When Re4S5Se3 (P3m1) (on the lattice of W4S5Se3) is calculated with HSE06+D3(BJ), the magnetization M is 0.2 Bohr magnetons per atom.

When AlV14N15 (R3m) is calculated with r²SCAN, the magnetization M is 0.0 Bohr magnetons per atom.

When CoHfSi (Pnma, no. 62) is calculated with r²SCAN, the magnetization M is 0.3 Bohr magnetons per atom.

We ran HSE06 on AlNdSi2 (P-3m1, no. 164) and found that its magnetization M is 0.8 Bohr magnetons per atom.